Crystal & Functional & Remark & Binding energy [meV/Å²] & Spacing [Å] \\
\hline
PtTeS/WSTe heterobilayer & r2SCAN+rVV10 & unreliable, as it has next to no gap & 19.4 & 3.49 \\